Al2CaBa2As4 in C2/m, monoclinic | r2SCAN+rVV10 | heat capacity at constant volume (50 K) 76.5 J/(mol K) | heat capacity at constant volume (100 K) 146.7 J/(mol K) | heat capacity at constant volume (200 K) 196.2 J/(mol K) | heat capacity at constant volume (298 K) 210.6 J/(mol K) | heat capacity at constant volume (600 K) 220.5 J/(mol K) | heat capacity at constant volume (1000 K) 223.2 J/(mol K)
AlAgBa2S4 in P2_1/c, monoclinic | r2SCAN+rVV10 | heat capacity at constant volume (50 K) 71.2 J/(mol K) | heat capacity at constant volume (100 K) 124.0 J/(mol K) | heat capacity at constant volume (200 K) 168.0 J/(mol K) | heat capacity at constant volume (298 K) 183.2 J/(mol K) | heat capacity at constant volume (600 K) 195.2 J/(mol K) | heat capacity at constant volume (1000 K) 197.6 J/(mol K)
WMgO4 in Pbcn, orthorhombic | r2SCAN meta-GGA | heat capacity at constant volume (50 K) 12.6 J/(mol K) | heat capacity at constant volume (100 K) 39.6 J/(mol K) | heat capacity at constant volume (200 K) 84.0 J/(mol K) | heat capacity at constant volume (298 K) 108.0 J/(mol K) | heat capacity at constant volume (600 K) 135.6 J/(mol K) | heat capacity at constant volume (1000 K) 144.0 J/(mol K) [lab value: WMgO4 (P2/c): heat capacity = 109.08 J/(mol K) (298.15 K, low-temperature calorimetry)]
Sr3GaN3 in P63/m | r2SCAN meta-GGA | heat capacity at constant volume (50 K) 35.7 J/(mol K) | heat capacity at constant volume (100 K) 82.6 J/(mol K) | heat capacity at constant volume (200 K) 129.5 J/(mol K) | heat capacity at constant volume (298 K) 149.8 J/(mol K) | heat capacity at constant volume (600 K) 167.3 J/(mol K) | heat capacity at constant volume (1000 K) 172.2 J/(mol K)
Sr2AlCO3F5 in P2_1/c, monoclinic | r2SCAN meta-GGA | heat capacity at constant volume (50 K) 42 J/(mol K) | heat capacity at constant volume (100 K) 106 J/(mol K) | heat capacity at constant volume (200 K) 184 J/(mol K) | heat capacity at constant volume (298 K) 222 J/(mol K) | heat capacity at constant volume (600 K) 269 J/(mol K) | heat capacity at constant volume (1000 K) 286 J/(mol K)
MnNiF6 in R-3, rhombohedral | r2SCAN+U | heat capacity at constant volume (50 K) 21.6 J/(mol K) | heat capacity at constant volume (100 K) 67.2 J/(mol K) | heat capacity at constant volume (200 K) 128.8 J/(mol K) | heat capacity at constant volume (298 K) 159.2 J/(mol K) | heat capacity at constant volume (600 K) 187.2 J/(mol K) | heat capacity at constant volume (1000 K) 195.2 J/(mol K)
ZrFeSi in Pnma | r2SCAN meta-GGA | heat capacity at constant volume (50 K) 9.9 J/(mol K) | heat capacity at constant volume (100 K) 33.6 J/(mol K) | heat capacity at constant volume (200 K) 57.9 J/(mol K) | heat capacity at constant volume (298 K) 66.3 J/(mol K) | heat capacity at constant volume (600 K) 72.6 J/(mol K) | heat capacity at constant volume (1000 K) 74.1 J/(mol K)
Fe2O5Te in P2_1/c, monoclinic | r2SCAN+U | heat capacity at constant volume (50 K) 20.8 J/(mol K) | heat capacity at constant volume (100 K) 61.6 J/(mol K) | heat capacity at constant volume (200 K) 123.2 J/(mol K) | heat capacity at constant volume (298 K) 154.4 J/(mol K) | heat capacity at constant volume (600 K) 185.6 J/(mol K) | heat capacity at constant volume (1000 K) 194.4 J/(mol K)
MgAl2Te3Se in P1 | r2SCAN+rVV10 | heat capacity at constant volume (50 K) 63.0 J/(mol K) | heat capacity at constant volume (100 K) 106.4 J/(mol K) | heat capacity at constant volume (200 K) 147.7 J/(mol K) | heat capacity at constant volume (298 K) 161.0 J/(mol K) | heat capacity at constant volume (600 K) 170.8 J/(mol K) | heat capacity at constant volume (1000 K) 173.6 J/(mol K)
AlCu in Pmma, orthorhombic | r2SCAN meta-GGA | heat capacity at constant volume (50 K) 9.6 J/(mol K) | heat capacity at constant volume (100 K) 26.2 J/(mol K) | heat capacity at constant volume (200 K) 40.8 J/(mol K) | heat capacity at constant volume (298 K) 45.4 J/(mol K) | heat capacity at constant volume (600 K) 48.6 J/(mol K) | heat capacity at constant volume (1000 K) 49.4 J/(mol K) [lab value: AlCu (C2/m): heat capacity = 48.2 J/(mol K) (298 K)]
CaGeB2O6 in R-3, rhombohedral | r2SCAN meta-GGA | heat capacity at constant volume (50 K) 12 J/(mol K) | heat capacity at constant volume (100 K) 49 J/(mol K) | heat capacity at constant volume (200 K) 112 J/(mol K) | heat capacity at constant volume (298 K) 152 J/(mol K) | heat capacity at constant volume (600 K) 209 J/(mol K) | heat capacity at constant volume (1000 K) 232 J/(mol K)
half-Heusler MgAuSn in F-43m | r2SCAN meta-GGA | heat capacity at constant volume (50 K) 29.7 J/(mol K) | heat capacity at constant volume (100 K) 54.0 J/(mol K) | heat capacity at constant volume (200 K) 68.1 J/(mol K) | heat capacity at constant volume (298 K) 71.7 J/(mol K) | heat capacity at constant volume (600 K) 74.1 J/(mol K) | heat capacity at constant volume (1000 K) 74.4 J/(mol K)
Hg2GeSiP4 in I-4, tetragonal | r2SCAN meta-GGA | heat capacity at constant volume (50 K) 55.2 J/(mol K) | heat capacity at constant volume (100 K) 97.6 J/(mol K) | heat capacity at constant volume (200 K) 152.8 J/(mol K) | heat capacity at constant volume (298 K) 175.2 J/(mol K) | heat capacity at constant volume (600 K) 192.8 J/(mol K) | heat capacity at constant volume (1000 K) 196.8 J/(mol K)
IrTe6I3 in R-3c, rhombohedral | r2SCAN+rVV10 | heat capacity at constant volume (50 K) 129 J/(mol K) | heat capacity at constant volume (100 K) 203 J/(mol K) | heat capacity at constant volume (200 K) 236 J/(mol K) | heat capacity at constant volume (298 K) 243 J/(mol K) | heat capacity at constant volume (600 K) 248 J/(mol K) | heat capacity at constant volume (1000 K) 249 J/(mol K)
pyrite-type CdS2 in Pa-3, cubic | r2SCAN meta-GGA | heat capacity at constant volume (50 K) 22.5 J/(mol K) | heat capacity at constant volume (100 K) 44.4 J/(mol K) | heat capacity at constant volume (200 K) 62.1 J/(mol K) | heat capacity at constant volume (298 K) 68.1 J/(mol K) | heat capacity at constant volume (600 K) 72.9 J/(mol K) | heat capacity at constant volume (1000 K) 74.1 J/(mol K)
Mn6Si2B in P-62m | r2SCAN meta-GGA | heat capacity at constant volume (50 K) 21.6 J/(mol K) | heat capacity at constant volume (100 K) 87.3 J/(mol K) | heat capacity at constant volume (200 K) 164.7 J/(mol K) | heat capacity at constant volume (298 K) 193.5 J/(mol K) | heat capacity at constant volume (600 K) 216.0 J/(mol K) | heat capacity at constant volume (1000 K) 221.4 J/(mol K)
Co4Sr3BaO12 in P1, triclinic | r2SCAN+U | heat capacity at constant volume (50 K) 74 J/(mol K) | heat capacity at constant volume (100 K) 166 J/(mol K) | heat capacity at constant volume (200 K) 306 J/(mol K) | heat capacity at constant volume (298 K) 384 J/(mol K) | heat capacity at constant volume (600 K) 464 J/(mol K) | heat capacity at constant volume (1000 K) 486 J/(mol K)
Zn2CdMgSe4 in I-42m, tetragonal | r2SCAN+rVV10 | heat capacity at constant volume (50 K) 69.6 J/(mol K) | heat capacity at constant volume (100 K) 131.2 J/(mol K) | heat capacity at constant volume (200 K) 176.0 J/(mol K) | heat capacity at constant volume (298 K) 188.0 J/(mol K) | heat capacity at constant volume (600 K) 196.8 J/(mol K) | heat capacity at constant volume (1000 K) 198.4 J/(mol K)
Ni3Hf3As4 in I-43d, cubic | r2SCAN meta-GGA | heat capacity at constant volume (50 K) 66 J/(mol K) | heat capacity at constant volume (100 K) 153 J/(mol K) | heat capacity at constant volume (200 K) 217 J/(mol K) | heat capacity at constant volume (298 K) 234 J/(mol K) | heat capacity at constant volume (600 K) 245 J/(mol K) | heat capacity at constant volume (1000 K) 248 J/(mol K)
Zn5Se4S in P3m1 | r2SCAN meta-GGA | heat capacity at constant volume (50 K) 77 J/(mol K) | heat capacity at constant volume (100 K) 159 J/(mol K) | heat capacity at constant volume (200 K) 219 J/(mol K) | heat capacity at constant volume (298 K) 235 J/(mol K) | heat capacity at constant volume (600 K) 246 J/(mol K) | heat capacity at constant volume (1000 K) 248 J/(mol K)
ZnS2O6F2 in P-3 | r2SCAN+rVV10 | heat capacity at constant volume (50 K) 42 J/(mol K) | heat capacity at constant volume (100 K) 89 J/(mol K) | heat capacity at constant volume (200 K) 144 J/(mol K) | heat capacity at constant volume (298 K) 179 J/(mol K) | heat capacity at constant volume (600 K) 234 J/(mol K) | heat capacity at constant volume (1000 K) 257 J/(mol K)
SnInTe in R-3m, rhombohedral | r2SCAN+rVV10 | heat capacity at constant volume (50 K) 37.5 J/(mol K) | heat capacity at constant volume (100 K) 58.8 J/(mol K) | heat capacity at constant volume (200 K) 69.9 J/(mol K) | heat capacity at constant volume (298 K) 72.6 J/(mol K) | heat capacity at constant volume (600 K) 74.4 J/(mol K) | heat capacity at constant volume (1000 K) 74.7 J/(mol K)
CuLaSe2 in P2_1/c, monoclinic | r2SCAN+rVV10 | heat capacity at constant volume (50 K) 44.0 J/(mol K) | heat capacity at constant volume (100 K) 75.2 J/(mol K) | heat capacity at constant volume (200 K) 92.4 J/(mol K) | heat capacity at constant volume (298 K) 96.4 J/(mol K) | heat capacity at constant volume (600 K) 98.8 J/(mol K) | heat capacity at constant volume (1000 K) 99.6 J/(mol K)
Th2N2S in P-3m1 | r2SCAN meta-GGA | heat capacity at constant volume (50 K) 24.5 J/(mol K) | heat capacity at constant volume (100 K) 56.0 J/(mol K) | heat capacity at constant volume (200 K) 90.5 J/(mol K) | heat capacity at constant volume (298 K) 105.5 J/(mol K) | heat capacity at constant volume (600 K) 119.0 J/(mol K) | heat capacity at constant volume (1000 K) 122.5 J/(mol K)
Zn3Mo2O9 in P21/m | r2SCAN meta-GGA | heat capacity at constant volume (50 K) 64 J/(mol K) | heat capacity at constant volume (100 K) 140 J/(mol K) | heat capacity at constant volume (200 K) 224 J/(mol K) | heat capacity at constant volume (298 K) 267 J/(mol K) | heat capacity at constant volume (600 K) 319 J/(mol K) | heat capacity at constant volume (1000 K) 337 J/(mol K)
AuNaF4 in I4/mcm, tetragonal | r2SCAN meta-GGA | heat capacity at constant volume (50 K) 34.2 J/(mol K) | heat capacity at constant volume (100 K) 73.2 J/(mol K) | heat capacity at constant volume (200 K) 111.0 J/(mol K) | heat capacity at constant volume (298 K) 127.2 J/(mol K) | heat capacity at constant volume (600 K) 142.8 J/(mol K) | heat capacity at constant volume (1000 K) 147.0 J/(mol K)
CdPd2Dy2 in P4/mbm, tetragonal | r2SCAN meta-GGA | heat capacity at constant volume (50 K) 72.5 J/(mol K) | heat capacity at constant volume (100 K) 107.0 J/(mol K) | heat capacity at constant volume (200 K) 120.0 J/(mol K) | heat capacity at constant volume (298 K) 122.5 J/(mol K) | heat capacity at constant volume (600 K) 124.0 J/(mol K) | heat capacity at constant volume (1000 K) 124.5 J/(mol K)
NiTb2BaO5 in Immm, orthorhombic | r2SCAN+U | heat capacity at constant volume (50 K) 42.3 J/(mol K) | heat capacity at constant volume (100 K) 97.2 J/(mol K) | heat capacity at constant volume (200 K) 160.2 J/(mol K) | heat capacity at constant volume (298 K) 188.1 J/(mol K) | heat capacity at constant volume (600 K) 214.2 J/(mol K) | heat capacity at constant volume (1000 K) 220.5 J/(mol K)
InFeLa3S7 in P6_3, hexagonal | r2SCAN meta-GGA | heat capacity at constant volume (50 K) 89 J/(mol K) | heat capacity at constant volume (100 K) 182 J/(mol K) | heat capacity at constant volume (200 K) 257 J/(mol K) | heat capacity at constant volume (298 K) 278 J/(mol K) | heat capacity at constant volume (600 K) 294 J/(mol K) | heat capacity at constant volume (1000 K) 298 J/(mol K)
cubic Na3Sb | r2SCAN+rVV10 | heat capacity at constant volume (50 K) 44.0 J/(mol K) | heat capacity at constant volume (100 K) 76.0 J/(mol K) | heat capacity at constant volume (200 K) 92.4 J/(mol K) | heat capacity at constant volume (298 K) 96.4 J/(mol K) | heat capacity at constant volume (600 K) 98.8 J/(mol K) | heat capacity at constant volume (1000 K) 99.6 J/(mol K)
NiPS4 in P-1, triclinic | r2SCAN+rVV10 | heat capacity at constant volume (50 K) 37.2 J/(mol K) | heat capacity at constant volume (100 K) 68.4 J/(mol K) | heat capacity at constant volume (200 K) 108.0 J/(mol K) | heat capacity at constant volume (298 K) 126.0 J/(mol K) | heat capacity at constant volume (600 K) 142.8 J/(mol K) | heat capacity at constant volume (1000 K) 147.0 J/(mol K)
GaScCu2O4 in P-3m1, trigonal | r2SCAN meta-GGA | heat capacity at constant volume (50 K) 31.2 J/(mol K) | heat capacity at constant volume (100 K) 68.8 J/(mol K) | heat capacity at constant volume (200 K) 124.8 J/(mol K) | heat capacity at constant volume (298 K) 155.2 J/(mol K) | heat capacity at constant volume (600 K) 186.4 J/(mol K) | heat capacity at constant volume (1000 K) 194.4 J/(mol K)